First-principles data

With r2SCAN, we obtain for the Nd-Mg-Cu compound Nd2MgCu2 (space group P4/mbm) (remark: 4f moments left out) a net moment of 0.00 μB per atom.